Calculated properties

With r2SCAN+rVV10, we obtain for Rb2YbI4 (rubidium ytterbium iodide) [I4/mmm, no. 139] a number of 4p electrons per rubidium atom in filled states of 6.0, a DOS-weighted average of E − E_VBM over occupied Rb 4p states of -13.23 eV, a number of 5d electrons per ytterbium atom in filled states of 1.7, a number of 4f electrons per ytterbium atom in filled states of 14, a DOS-weighted average of E − E_VBM over occupied Yb 4f states of -0.07 eV and a number of 5p electrons per iodine atom in filled states of 5.5.
With r2SCAN meta-GGA, we obtain for intermetallic LaCu2Zn [R-3m, no. 166] a number of 5d electrons per lanthanum atom in filled states of 2.5, a lanthanum 5d band centre (filled states only, Fermi level at zero) of -2.10 eV, a number of 4f electrons per lanthanum atom in filled states of 0.2, a lanthanum 4f band centre (filled states only, Fermi level at zero) of -1.87 eV, a number of 3d electrons per copper atom in filled states of 9.7 and a copper 3d band centre (filled states only, Fermi level at zero) of -3.31 eV.